DFT results

Al1 F5 Pd1 (No. 15); DFT-r2SCAN; total magnetic moment 0.00 μB per formula unit
Co3 Rh1 Ru2 (No. 25); WC (remark: another spin order may be lower); total magnetic moment 4.84 μB per formula unit